formula; space group; case; theory; remark; result
AgHg2PdF8; P2/m; -; r2SCAN meta-GGA; -; "electron density of states mass 4.7 m_e; effective density of conduction states at 300 K 2.6e+20 per cm³; distance to the next conduction band of its spin 0.15 eV; hole mass 4.2 m_e; hole density of states mass 6.5 m_e; effective density of valence states at 300 K 4.2e+20 per cm³"
amorphous SiO2/largely crystalline HfO2 with an oxide layer of 75% Mg and 25% V; -; -; r2SCAN meta-GGA; a learned potential made the glass; "threshold shift -0.298 V; added thickness 2.009 Å; energy per cation from its crystalline oxide -0.011 eV"
La₂Te₄O₁₁; C2/c, no. 15; -; r2SCAN meta-GGA; without LO-TO splitting; highest zone-center phonon frequency 790 cm-1
Al₁₁ZnTi₄; P4mm, no. 99; -; r2SCAN meta-GGA; -; "absorption of a small sphere in water (400 to 700 nm) 12 μm²/μm³; absorption of a small sphere in water (700 to 1350 nm) 3.9 μm²/μm³"
SnAgPt₂; P4/mmm, no. 123; -; r2SCAN meta-GGA; -; volume 16.9 Å³/atom
LaAgCs₂I₆; P3̄m1, no. 164; -; r²SCAN+rVV10; -; "energy above hull 6 meV/atom; cohesive energy 3.26 eV/atom; density 4.84 g/cm³; formation energy with spin-orbit coupling -1.474 eV/atom"
Hf₂Te (100)/Ag₂SO₄ (001) contact; -; -; r²SCAN+rVV10 with HSE06 band edges; this method failed a lab check: a barrier's change between two metals on one substrate; "electron barrier 0.72 eV; hole barrier 2.45 eV"
AlNa₂H₅; P4/mmm, no. 123; +2.4% (110) biaxial strain; HSE06 hybrid DFT; -; "calculated smallest direct gap 3.146 eV; hole mass (harmonic mean over directions) 0.918 m_e; median energy of the optical transitions 8.207 eV; energy relative to the unstrained cell 2.062 meV/atom; mean in-plane stress, positive in tension 1.189 GPa"
C₁₄H₈Cu₂N₆O; C2/c, no. 15; -; r²SCAN+rVV10; -; mean electron effective mass 2.70 m_e
Ir₂Rh₅Co; I4/mmm, no. 139; -; r2SCAN meta-GGA; -; "nearest neighbours (Co–Rh) 2.66 Å; nearest neighbours (Rh–Rh) 2.66 Å; nearest neighbours (Rh–Ir) 2.68 Å"
SnIn₃Sc₁₂; P4/mmm, no. 123; Mössbauer signal from 119Sn nuclei; r2SCAN meta-GGA; -; "isomer shift against CaSnO3 or SnO2 (Sn) 1.58 mm/s; quadrupole splitting (Sn) 0.00 mm/s; field gradient Vzz (Sn) 0.051 ×10²¹ V/m²; field gradient's asymmetry (Sn) 0.00"
Au₂NaRb₃As₂; Pm, no. 6; -; r2SCAN meta-GGA; -; formation energy -0.58 eV/atom